r²SCAN and r²SCAN+rVV10 gives Bi$_{2}$OSF$_{2}$ (space group Pmc2$_{1}$) a largest electrons' part of the Pockels coefficient of 1.74 pm/V.
r2SCAN meta-GGA gives BaNdZn3GaO7 (space group P63mc) a largest electrons' part of the Pockels coefficient of 0.61 pm/V.
r2SCAN meta-GGA predicts that MoCaSrBaO$_{6}$ (space group F$\bar{4}$3m) has a largest electrons' part of the Pockels coefficient of 0.13 pm/V and a refractive index of 2.09.